Computed values

According to SevenNet-l3i5 (machine-learned potential), rhombohedral ZrHfC [R3m, rhombohedral] has a lowest optical phonon at the zone centre (negative if imaginary) of 131.7 cm⁻¹.
At the DFT-PBEsol level, AuCu3-type LaPd3 shows a lowest optical phonon at the zone centre (negative if imaginary) of 102.7 cm⁻¹, an electron-phonon coupling constant λ of 0.119 and an electrons' mean free path at 300 K of 26.66 nm.
At the DFT (r2SCAN) level, AlWMoNi [F-43m] shows a lowest optical phonon at the zone centre (negative if imaginary) of 163.6 cm⁻¹, an electron-phonon coupling constant λ of 0.354 and an electrons' mean free path at 300 K of 4.080 nm.
According to SevenNet-0 (machine-learned potential), tetragonal HfZrCSi [P4/mmm, tetragonal] has a lowest optical phonon at the zone centre (negative if imaginary) of -169.7 cm⁻¹.
According to PET-OMat-S (machine-learned potential), NbRuN [P4/nmm] has a lowest optical phonon at the zone centre (negative if imaginary) of 81.11 cm⁻¹.
At the MACE-MPA-0 (machine-learned potential) level, AlB2-type yttrium diboride (+2% strain along [11-20], no Poisson relaxation) shows a lowest optical phonon at the zone centre (negative if imaginary) of 314.2 cm⁻¹.
At the PET-OMat-S (machine-learned potential) level, tetragonal GaYN2 [P-4m2, tetragonal] shows a lowest optical phonon at the zone centre (negative if imaginary) of 160.7 cm⁻¹, a mean lattice thermal conductivity at 300 K of 22.74 W/(m K), a lattice thermal conductivity across the c axis at 300 K of 27.24 W/(m K), a lattice thermal conductivity along the c axis at 300 K of 13.73 W/(m K) and a mean lattice thermal conductivity at 300 K with a single isotope of each element of 22.98 W/(m K).
According to DFT-PBE, trigonal AuCuSn2 [P-3m1, trigonal] has a lowest optical phonon at the zone centre (negative if imaginary) of 81.35 cm⁻¹.
According to PET-OMat-S (machine-learned potential), PtCuAl3 [P3m1] has a lowest optical phonon at the zone centre (negative if imaginary) of 109.1 cm⁻¹.
According to PET-OMat-S (machine-learned potential), tetragonal PtCuAl2 [P4/mmm, tetragonal] has a lowest optical phonon at the zone centre (negative if imaginary) of 79.73 cm⁻¹.
According to DFT (LDA), a sheet of GeSe (+2% biaxial strain in its plane) has a lowest optical phonon at the zone centre (negative if imaginary) of 70.98 cm⁻¹.
At the DFT-PBE level, CsCl-type ruthenium monosilicide [Pm-3m, cubic] (+1.5% strain along [110], no Poisson relaxation) shows a lowest optical phonon at the zone centre (negative if imaginary) of 188.4 cm⁻¹.
According to DFT-PBEsol, wurtzite cadmium sulfide (at 1 GPa) has a lowest optical phonon at the zone centre (negative if imaginary) of 39.32 cm⁻¹, a mean lattice thermal conductivity at 300 K of 12.46 W/(m K), a lattice thermal conductivity across the c axis at 300 K of 12.32 W/(m K), a lattice thermal conductivity along the c axis at 300 K of 12.75 W/(m K) and a mean lattice thermal conductivity at 300 K with a single isotope of each element of 13.07 W/(m K). Measurements on CdS (P63mc) at ambient pressure find a thermal conductivity of 20 W/(m K) (300 K, approximate). Measurements on CdS (greenockite, P63mc) at ambient pressure find a thermal conductivity of 14 W/(m K) (in the basal plane). Measurements on CdS (wurtzite, P63mc) at ambient pressure find a thermal conductivity of 0.2 W/(cm K), or 20 W/(m K) (along c).
At the DFT-PBEsol level, cubic calcium fluoride shows a lowest optical phonon at the zone centre (negative if imaginary) of 254.0 cm⁻¹, a mean lattice thermal conductivity at 300 K of 9.521 W/(m K) and a mean lattice thermal conductivity at 300 K with a single isotope of each element of 9.569 W/(m K). Measurements on it find a thermal conductivity of 10 W/(m K) (300 K).
At the DFT-PBEsol level, fcc niobium dihydride (uniaxially strained by -2.4% along [001]) shows a lowest optical phonon at the zone centre (negative if imaginary) of 1114 cm⁻¹, a resistivity from phonons at 300 K (in the basal plane) of 10.84 μΩ cm, a resistivity from phonons at 300 K (along c) of 13.13 μΩ cm, an electron-phonon coupling constant λ of 0.409 and an electrons' mean free path at 300 K of 7.446 nm.
According to DFT-PBEsol, a freestanding sheet of carbon has a lowest optical phonon at the zone centre (negative if imaginary) of 874.4 cm⁻¹.
According to DFT-PBEsol, trigonal ordered Mg0.5Zn0.5O [P3m1, trigonal] (uniaxially strained by +3% along [0001]) has a lowest optical phonon at the zone centre (negative if imaginary) of 126.8 cm⁻¹, a mean lattice thermal conductivity at 300 K of 41.73 W/(m K), a lattice thermal conductivity across the c axis at 300 K of 46.96 W/(m K), a lattice thermal conductivity along the c axis at 300 K of 31.27 W/(m K) and a mean lattice thermal conductivity at 300 K with a single isotope of each element of 45.25 W/(m K).
At the DFT-PBEsol level, tetragonal RuCoNiAl3 [P4mm, tetragonal] shows a lowest optical phonon at the zone centre (negative if imaginary) of 139.8 cm⁻¹, a resistivity from phonons at 300 K (in the basal plane) of 9.609 μΩ cm, a resistivity from phonons at 300 K (along c) of 10.93 μΩ cm, an electron-phonon coupling constant λ of 0.146 and an electrons' mean free path at 300 K of 21.21 nm.
According to DFT-PBE, wurtzite AlN [P63mc] (at 8 GPa) has a lowest optical phonon at the zone centre (negative if imaginary) of 237.0 cm⁻¹.
According to DFT (r2SCAN), hexagonal LiPd [P-6m2, hexagonal] has a lowest optical phonon at the zone centre (negative if imaginary) of 190.5 cm⁻¹, a resistivity from phonons at 300 K (in the basal plane) of 2.304 μΩ cm, a resistivity from phonons at 300 K (along c) of 9.590 μΩ cm, an electron-phonon coupling constant λ of 0.113 and an electrons' mean free path at 300 K of 40.86 nm.
According to PET-MAD-S 1.6 (machine-learned potential), Al3P2N [Imm2] has a lowest optical phonon at the zone centre (negative if imaginary) of 169.0 cm⁻¹, a mean lattice thermal conductivity at 300 K of 55.72 W/(m K) and a mean lattice thermal conductivity at 300 K with a single isotope of each element of 55.72 W/(m K).
At the Stillinger-Weber (force field) level, trigonal ordered Cd0.5Zn0.5S0.5Se0.5 [P3m1, trigonal] ((0001)-plane biaxial strain: +2%, cell clamped out of plane) shows a lowest optical phonon at the zone centre (negative if imaginary) of 92.43 cm⁻¹.
According to DFT-PBEsol, cubic barium zinc tungstate [Fm-3m, cubic] has a lowest optical phonon at the zone centre (negative if imaginary) of 102.0 cm⁻¹, a mean lattice thermal conductivity at 300 K of 3.961 W/(m K) and a mean lattice thermal conductivity at 300 K with a single isotope of each element of 3.982 W/(m K).
According to DFT-PBEsol, InAl2P2As [I-4m2] has a lowest optical phonon at the zone centre (negative if imaginary) of 78.48 cm⁻¹, a mean lattice thermal conductivity at 300 K of 25.06 W/(m K), a lattice thermal conductivity across the c axis at 300 K of 29.14 W/(m K) and a mean lattice thermal conductivity at 300 K with a single isotope of each element of 25.12 W/(m K).